Simulation summary

With DFT-r2SCAN, we obtain for Ag12Ga3Sn (P4/mmm) a reflectance dip wavelength of 440 nm and a reflectance at the dip minimum of 53 %. Calculations on tetragonal lanthanum scandium silicide (La2ScSi2) (P4/mbm) with DFT-r2SCAN yield a reflectance dip wavelength of 740 nm and a reflectance at the dip minimum of 47 %. Calculations on hexagonal dizirconium silicide (P-62m) with DFT-r2SCAN yield a reflectance dip wavelength of 470 nm and a reflectance at the dip minimum of 37 %. With DFT-r2SCAN, we obtain for cubic strontium ruthenium phosphide (SrRu4P12) (Im-3) a reflectance dip wavelength of 720 nm and a reflectance at the dip minimum of 31 %.